Calculated properties

r2SCAN predicts that Ti4Ta4W3 [C2/m, #12] has a magnetic moment of 0.00 Bohr magnetons per atom.
r2SCAN+rVV10 predicts that LaRhSb2 [P4/nmm] has a per-atom electron population of the occupied Sb(5s) states of 1.6, a centroid of the occupied Sb 5s PDOS (E_F = 0) of -9.67 eV, a per-atom electron population of the occupied Sb(5p) states of 3.3 and a centroid of the occupied Sb 5p PDOS (E_F = 0) of -3.16 eV.
HSEsol predicts that CoAg5 [Cmmm, #65] (remark: not the ground state) has a magnetic moment of 0.34 Bohr magnetons per atom.
r2SCAN gives double perovskite Sr2YSbO6 a bulk modulus B_0 of 145 GPa.
r2SCAN gives the (110) surface of Hf2NbSi2 [P4/mbm] (ending in Hf over 2 Nb) a work function φ of 4.19 eV.
r2SCAN gives La5Ge3P [P6_3/mcm, #193] a resistivity–mean free path product along the worst axis of 832 ×10⁻¹⁶ Ω m².
r2SCAN+rVV10 with HSE06 band edges predicts that Cs on Tm's site in CsTmS2 [R-3m] (remark: further charges may be stable) has a ZPL energy for electron capture by the -1 charge state of 1.79 eV, a relaxation energy for electron capture in charge state -1 of 0.52 eV, a ⟨ħω⟩ (e⁻ capture, initial q = -1) of 20 meV, a S (Huang–Rhys, lower bound) for e⁻ capture at q = -1 of 26.6, a classical ΔE_b for nonradiative electron capture at charge -1 of 0.77 eV and an emission peak energy for radiative electron capture in charge state -1 of 1.27 eV.
r2SCAN+rVV10 gives C18H22N2O6 [C2, #5] an E_form of -0.28 eV/atom.
r2SCAN predicts that SrCaCu2As2 [P-3m1, #164] has an E_above_hull of 0.0 meV per atom, a cohesive energy (E_coh) of 3.85 eV/atom and a volumetric mass density of 5.33 g cm⁻³.
r2SCAN+rVV10 gives the HfB2(0001) [P6/mmm]/Pt6Si5(001) [P2_1/m] interface, fit 2 a work of separation W_sep of 4.84 J m-2, a minimum atom–atom distance between film and substrate of 2.66 Å and a ΔΦ (HfB2 relative to Pt6Si5) of -0.318 eV.
r2SCAN gives SrNiGe2 [Cmcm] a ρ_a(300 K) of 26 μΩ·cm, a b-axis resistivity at 300 K of 51 μΩ·cm and an electrical resistivity along the c axis at 300 K of 19 μΩ·cm.
HSEsol predicts that Sc2InN3 [Immm, #71] (+1.6% biaxial strain in the (010) plane) has a computed electronic band gap of 2.14 eV.
r2SCAN with HSE06 band edges gives N_S in Mg5CdS6 [C2/m, #12] (site 8j at 0.24 0.17 0.25) a (+1/0) thermodynamic transition level above the valence band edge of 0.30 eV, a (+1/0) thermodynamic transition level below the conduction band edge of 2.76 eV, a (0/−1) thermodynamic transition level above the valence band edge of 0.48 eV and a (0/−1) thermodynamic transition level below the conduction band edge of 2.59 eV.
r2SCAN+D3(BJ) predicts that LaCu2BiO2Se2 [P4mm, #99] has a computed electronic band gap of 0.55 eV.
r2SCAN+U predicts that Cr(SO4)F [C2/c] (at 600 K) has a median group velocity of heat-carrying phonons along the direction of lowest thermal conductivity of 1.8 km/s and a median lifetime of phonons carrying heat along the worst-conducting direction of 1.3 ps.
r2SCAN+rVV10 predicts that Sr3Th2ZrP6 [C2/m] has an E_above_hull of 24 meV per atom, a cohesive energy (E_coh) of 5.36 eV/atom, a volumetric mass density of 5.35 g cm⁻³ and a ΔE_f with SOC of -1.543 eV/atom.